Calculated properties

TiP-type ZrAs (P63/mmc) was studied in r2SCAN, where its unit cell volume (8 atoms) equals 163.9 Å³.
CaRh2O4 (Fd-3m) was studied in r2SCAN, where its unit cell volume (56 atoms) equals 697.8 Å³ and its volume per atom equals 12.46 Å³.
demicheleite-(I) (BiSI) (Pnma) was studied in r2SCAN, where its unit cell volume equals 393.4 Å³, its number of formula units Z equals 4 and its volume per atom equals 32.78 Å³.
LaTiSbS6 (P6322) was studied in r2SCAN+rVV10, where its unit cell volume equals 480.2 Å³ and its number of formula units Z equals 2.
PbLaAlO4 (I4mm) was studied in PBEsol, where its unit cell volume equals 178.8 Å³ and its number of atoms in the cell equals 14.
La2ZnSi (P21/m) was studied in PBEsol, where its unit cell volume (8 atoms) equals 203.0 Å³.
Within PBEsol, ZnAl2GeN4 (Pm) is found to have a unit cell volume of 87.41 Å³ and a number of atoms in the cell of 8.
Within PBEsol, MgSiO3 (Pbca) is found to have a unit cell volume of 836.4 Å³ and a number of atoms in the cell of 80.
Within PBEsol, Ti3IrRhIn3 (P-6) is found to have a unit cell volume of 138.0 Å³, a number of formula units Z of 1 and a volume per atom of 17.25 Å³.
LiCaCd2 (Fm-3m) was studied in PBEsol, where its unit cell volume (Z = 4) equals 368.3 Å³ and its volume per atom equals 23.02 Å³.
Within rev-vdW-DF2, Ba3InS4Cl (I4/mcm) is found to have a unit cell volume (36 atoms) of 1000 Å³ and a volume per atom of 27.78 Å³.
BiSc3O6 (Pmc21) was studied in r2SCAN+rVV10, where its unit cell volume equals 240.0 Å³, its number of atoms in the cell equals 20 and its volume per atom equals 12.00 Å³.
Nb3ZrTi2N6 (P4/mmm) was studied in PET-OMat-S (machine-learned potential), where its unit cell volume equals 130.0 Å³, its number of formula units Z equals 1 and its volume per atom equals 10.83 Å³.
Within MACE-MPA-0 (machine-learned potential), La4CuAlO8 (C2/m) is found to have a unit cell volume of 388.1 Å³ and a number of atoms in the cell of 28.
Within WC, MgTiIrGa (F-43m) is found to have a unit cell volume of 237.3 Å³ and a number of atoms in the cell of 16.
Li2CO3 (P63/mcm) was studied in PBEsol, where its unit cell volume (Z = 2) equals 96.41 Å³.
Ti14Sn2O3 (C2/m) was studied in r2SCAN, where its unit cell volume equals 576.8 Å³ and its number of formula units Z equals 2.
KTlAl2F8 (Cmmm) was studied in PBEsol, where its unit cell volume equals 324.4 Å³ and its number of atoms in the cell equals 24.
Within r2SCAN, IrCu3 (P4/nmm) is found to have a unit cell volume of 98.53 Å³ and a number of atoms in the cell of 8.
Within PBEsol+D3, B3 MgO is found to have a unit cell volume (8 atoms) of 96.16 Å³.
Pd16B3 (C2/c) was studied in r2SCAN, where its unit cell volume (76 atoms) equals 1056 Å³.
Within PBEsol, YPdZn (P-62m) is found to have a unit cell volume of 170.7 Å³, a number of atoms in the cell of 9 and a volume per atom of 18.96 Å³.
Within vdW-DF2, Sn4Pb2S3Te3 (P2/m) is found to have a unit cell volume of 407.0 Å³ and a number of atoms in the cell of 12.
Nb2Fe3Co (P63/mmc) was studied in PBEsol, where its unit cell volume equals 148.2 Å³ and its number of atoms in the cell equals 12.